Calculated properties

## β-stannous fluoride (P212121)
DFT-r2SCAN results
remark: signs depend on the cell's orientation
Pockels coefficient (r41): 1.00 pm/V
Pockels coefficient (r63): -0.65 pm/V
Pockels coefficient (r52): -0.63 pm/V

## barium hexafluorophosphate (P1)
r2SCAN and r2SCAN+rVV10 results
remark: signs depend on the cell's orientation
Pockels coefficient (r12): 2.11 pm/V
Pockels coefficient (r61): 2.03 pm/V
Pockels coefficient (r22): -2.00 pm/V
Pockels coefficient (r52): 0.45 pm/V
Pockels coefficient (r41): 0.39 pm/V
Pockels coefficient (r63): 0.15 pm/V

## Cd2HgMgS4 (I-42m)
r2SCAN and r2SCAN+rVV10 results
remark: signs depend on the cell's orientation
Pockels coefficient (r63): -5.49 pm/V
Pockels coefficient (r41): -4.16 pm/V

## Mg4NaO12V3 (I-42d)
DFT-r2SCAN results
remark: signs depend on the cell's orientation
Pockels coefficient (r41): 0.40 pm/V
Pockels coefficient (r63): 0.39 pm/V

## B3La2Na3O9 (Amm2)
DFT-r2SCAN results
remark: signs depend on the cell's orientation
Pockels coefficient (r33): -2.53 pm/V
Pockels coefficient (r51): 1.94 pm/V
Pockels coefficient (r13): 1.62 pm/V
Pockels coefficient (r23): 1.19 pm/V
Pockels coefficient (r42): 0.32 pm/V

## BaF6SnZn (P3)
DFT-r2SCAN results
remark: signs depend on the cell's orientation
Pockels coefficient (r51): -9.66 pm/V
Pockels coefficient (r41): 4.78 pm/V
Pockels coefficient (r11): 3.33 pm/V
Pockels coefficient (r13): -1.93 pm/V
Pockels coefficient (r22): -0.37 pm/V
Pockels coefficient (r33): -0.35 pm/V

## potassium beryllium phosphate (Pna21)
DFT-r2SCAN results
remark: signs depend on the cell's orientation
Pockels coefficient (r42): -0.81 pm/V
Pockels coefficient (r23): -0.77 pm/V
Pockels coefficient (r13): 0.50 pm/V
Pockels coefficient (r33): 0.39 pm/V
Pockels coefficient (r51): 0.11 pm/V

## BaCa2In6O12 (P-6)
DFT-r2SCAN results
remark: signs depend on the cell's orientation
Pockels coefficient (r22): 0.26 pm/V
Pockels coefficient (r11): -0.08 pm/V

## GeNb2O6 (Cc)
DFT-r2SCAN results
remark: signs depend on the cell's orientation
Pockels coefficient (r31): 1.48 pm/V
Pockels coefficient (r21): 1.19 pm/V
Pockels coefficient (r23): 1.05 pm/V
Pockels coefficient (r33): -0.74 pm/V

## stannite CuInS4Zn2
DFT-r2SCAN results
remark: signs depend on the cell's orientation
Pockels coefficient (r63): -1.80 pm/V
Pockels coefficient (r41): -1.18 pm/V

## Al2Cu2SSe3 (C2)
DFT-r2SCAN results
remark: signs depend on the cell's orientation
Pockels coefficient (r63): -0.47 pm/V
Pockels coefficient (r52): -0.41 pm/V

## Ag2HgSiSe2S2 (C2)
DFT-r2SCAN results
remark: signs depend on the cell's orientation
Pockels coefficient (r12): 0.44 pm/V
Pockels coefficient (r61): 0.33 pm/V